First-principles data

PtF4 in Fdd2, no. 43 | r2SCAN | m_e* along b 4.9 mₑ | electron effective mass along c 6.0 mₑ | electron effective mass along a 8.7 mₑ
EuZnAsH in P3m1, no. 156 | r2SCAN | electron mass m* in the basal (ab) plane 0.23 mₑ | electron effective mass along c 1.8 mₑ
SrRuO3 in Cm | r2SCAN | m_e* along b 7.3 mₑ | conduction-band effective mass at 6° from the normal to the (001) plane 8.3 mₑ | electron effective mass in a direction tilted 6 degrees from the a axis 28 mₑ
Ag2MgSnTe4 in I-42m, no. 121 | r²SCAN+rVV10 | electron mass m* in the basal (ab) plane 0.11 mₑ | electron effective mass along c 0.13 mₑ
Sr2BeO3 in Cmce | r2SCAN | m_e* along b 0.45 mₑ | electron effective mass along c 0.61 mₑ | electron effective mass along a 1.4 mₑ
K3Ca2NbO6 in C2/m | r2SCAN | electron m* at 7° relative to [101] 0.99 mₑ | m_e* along b 1.3 mₑ | effective electron mass m*_e (∥ [10−1]) 1.7 mₑ
RbK3Mo2O8 in P-3m1, no. 164 | r2SCAN | electron mass m* in the basal (ab) plane 3.4 mₑ | electron effective mass along c 7.0 mₑ
Ge2Br3Cl in C2/m, no. 12 | r²SCAN+rVV10 | m_e* along b 0.29 mₑ | effective mass of electrons at an angle of 16° to the normal of the (100) plane 0.45 mₑ | m_e* (16° from [001]) 1.8 mₑ
Ag3(PF6)Br2 in C2/m, no. 12 | r2SCAN | conduction-band effective mass at 22° from the normal to the (001) plane 0.40 mₑ | m_e* along b 0.49 mₑ | electron m* at 4° relative to [10−1] 0.57 mₑ
MoOCl4 in P-1, no. 2 | r²SCAN+rVV10 | effective electron mass along a direction 19° from [010] 3.7 mₑ | effective mass of electrons at an angle of 21° to the normal of the (100) plane 13 mₑ | conduction-band effective mass at 6° from the normal to the (001) plane 34 mₑ
C12H19NO7 in P21 | r²SCAN+rVV10 | electron m* at 2° relative to [10−1] 39 mₑ